DFT results

| crystal | theory | remark | result |
|---|---|---|---|
| TiC(100) grown on Ag₂BaGeS₄(001) | r2SCAN+rVV10 | this method failed a lab check: work of separation | ideal work of separation (W_sep) 0.70 J/m² |
| Zn₂SnO₄(100) [spinel (110)] grown on AlSb(110) | r2SCAN+rVV10 | - | ideal work of separation (W_sep) 1.75 J/m²; minimum distance across the interface d_min 1.74 angstrom; dipole potential step across the interface 0.29 eV |
| Cmcm HfSi2(010) on R-3m Sb(0001) | r2SCAN+rVV10 | - | ideal work of separation (W_sep) 1.29 J/m²; minimum distance across the interface d_min 2.61 angstrom; work function difference (HfSi₂ minus Sb) 0.14 eV |
| ScSb(100) grown on CdO(100) | r2SCAN+rVV10 | this method failed a lab check: work of separation | ideal work of separation (W_sep) 1.37 J/m² |
| BaS(100) grown on Rb₂P₃(011) | r2SCAN+rVV10 | - | ideal work of separation (W_sep) 0.37 J/m²; minimum distance across the interface d_min 3.18 angstrom; dipole potential step across the interface 0.59 eV |
| Mo₂B(001) grown on ZnGeAs₂(100) | r2SCAN+rVV10 | this method failed a lab check: work of separation | ideal work of separation (W_sep) 3.07 J/m² |
| HoTl(110) grown on BiF₃(010) | r2SCAN+rVV10 | this method failed a lab check: work of separation | ideal work of separation (W_sep) 2.17 J/m² |
| ZrGeTe₄(010) grown on Na₂PtO₂(001) | r2SCAN+rVV10 | - | ideal work of separation (W_sep) 0.281 J/m²; minimum distance across the interface d_min 3.01 angstrom; dipole potential step across the interface 1.35 eV |